Computed values

Task: estimate the DFT (r2SCAN) result for Fe3As [Pm-3m].
Answer: bulk elastic modulus 153 GPa

Q: What does DFT (r2SCAN) give for ZnSiS3 [P42/mnm]?
A: The bulk elastic modulus is 34 GPa.

Q: What does DFT (r2SCAN) give for La2Au4Zn3Al [P-4m2]?
A: The average Bader volume of La is 22.7 Å³, the average Bader volume of Au is 27.1 Å³, the average Bader volume of Zn is 14.5 Å³ and the average Bader volume of Al is 9.8 Å³.

Task: estimate the r2SCAN+rVV10 result for Cs3Pm3PaS8 [R-3m] (remark: 4f levels left out).
Answer: energy above the hull (EAH) 8 meV per atom, density 4.55 g/cm^3, M_tot (excl. 4f) 1 μB per formula unit and SOC-corrected formation energy -2.088 eV/atom

Task: estimate the r2SCAN+rVV10 and r2SCAN result for SrAg2SiSe3S [P1].
Answer: position of the strongest Raman peak 268 cm-1, strongest Raman peak area as % of total spectral area 30, scattering efficiency of the strongest Raman line 1300 ×10⁻⁹ per cm per sr, total Raman scattering efficiency S 4400 ×10⁻⁹ per cm per sr and average high-frequency dielectric constant ε∞ 6.57

Task: estimate the DFT (r2SCAN) result for TaIrGa [P-62m].
Answer: electrical resistivity along the a axis at 300 K 92 micro-ohm cm and c-axis resistivity at 300 K 42 micro-ohm cm

Q: What does r2SCAN+U give for FeSnF4 [P21/c]?
A: The magnetization M is 0.0 Bohr magnetons per atom.

Task: estimate the DFT (r2SCAN) result for LaScPd2 [P4/mmm].
Answer: absolute value of the nuclear quadrupole coupling constant of scandium 10.8 MHz, highest nuclear quadrupole resonance frequency of scandium 2.31 MHz, electric field gradient Vzz at Pd -1.75 ×10²¹ V/m², ηQ(Pd) 0.00, absolute value of the nuclear quadrupole coupling constant of palladium 27.9 MHz and highest nuclear quadrupole resonance frequency of palladium 8.36 MHz

Task: estimate the r2SCAN+rVV10 result for CsSn2Br5 [I4/mcm].
Answer: electron mass m* in the basal (ab) plane 0.29 m_0

Q: What does r2SCAN+U give for CaTaWO6 [P42nm]?
A: The Curie temperature is 16 K, the MFA critical temperature Tc is 20 K, the paramagnetic Curie–Weiss temperature is 20 K, the spin-wave bandwidth is 15 meV, the spin wave stiffness D is 56 meV Å² and the Aex is 0.20 pJ/m.

Task: estimate the PET-MAD-S 1.6 (machine-learned potential) result for BaSrSbF [P4/nmm] (remark: without LO-TO splitting).
Answer: maximum zone-center phonon frequency (no LO-TO splitting) 220 cm-1

Q: What does DFT (LDA) give for Nb2Mn3Ge [P63/mmc] (remark: doubtful: it includes the strain energy of another functional's geometry)?
A: The enthalpy of formation is -0.2 eV/atom.

Q: What does r2SCAN+U give for Ba2InMoO6 [I4/mmm]?
A: The vibrational free energy at 50 K is 53 meV per atom, the vibrational free energy at 100 K is 50 meV per atom, the vibrational free energy at 200 K is 37 meV per atom, the vibrational free energy at 298 K is 16 meV per atom, the vibrational free energy at 600 K is -89 meV per atom and the vibrational free energy at 1000 K is -286 meV per atom.

Q: What does DFT (r2SCAN) give for filled skutterudite BaFe4Sb12?
A: The Fe-site μ_spin magnitude (incl. SOC) is 1.49 μB.

Task: estimate the DFT (r2SCAN) result for Sc3CoAl3Sn2 [P-62m].
Answer: calculated electronic band gap 0.0 eV

Task: estimate the DFT (r2SCAN) result for YRhZn [Pnma].
Answer: N(EF) 0.48 per eV per atom

Q: What does DFT (r2SCAN) give for SrZnMnSe3 [Cmcm]?
A: The mean Bader charge on strontium atoms is 1.54 e, the mean Bader charge on zinc atoms is 0.76 e, the mean Bader charge on manganese atoms is 1.20 e and the mean Bader charge on selenium atoms is -1.17 e.

Q: What does hybrid DFT (HSE06) give for CsAgMoBr6 [C2]?
A: The calculated electronic band gap is 0.8 eV.

Q: What does r2SCAN + spin-orbit coupling give for C16H18Cl2N2OZn [P-1]?
A: The energy separation of the spin-split valence bands is 0.00 meV, the valence-band spin-splitting strength αv is 0.00 eV Å, the conduction-electron spin splitting is 0.00 meV and the coefficient α of the linear-in-k spin splitting in the conduction band is 0.00 eV Å.

Task: estimate the DFT (r2SCAN) result for AgCuOTe [P4/nmm].
Answer: unscreened plasma frequency 3.68 eV, RMS Fermi velocity 5.02 ×10⁵ m/s, bulk resistivity × electron mean free path 21.2 ×10⁻¹⁶ Ω m², minimum plasma frequency 0.99 eV, largest principal plasma frequency 4.45 eV and resistivity–mean free path product along the best axis 15.2 ×10⁻¹⁶ Ω m²

Task: estimate the DFT (r2SCAN) result for Ga5P2As2Sb [R3m].
Answer: density 4.953 g/cm^3, average distance from each atom to its closest neighbor 2.420 angstrom, unit cell dimension a 4.012 angstrom, c lattice constant 49.22 angstrom and average distance from the Ga site to its 4 nearest neighbors 2.460 angstrom

Task: estimate the r2SCAN+rVV10 result for Cs3Mg2GeBr9 [P-3m1].
Answer: m* of holes parallel to the (001) plane 1.2 m_0 and hole eff. mass (c direction) 17 m_0

Task: estimate the hybrid DFT (HSE06) result for the Y_Ti defect in melt-quenched amorphous TiO2 (averaged over sites) (remark: this method missed its lab check; a learned potential made the glass).
Answer: vertical level position in the gap measured from EV, charge change 0 to -1 2.80 eV and vertical defect level below Ec, charge state 0 to -1 1.44 eV

Task: estimate the DFT (r2SCAN) result for Ni7AlSb2P2 [I4/mmm].
Answer: hyperbolic window width 0.00 eV and average interband dielectric loss factor ε″ over the 800–2500 nm band 49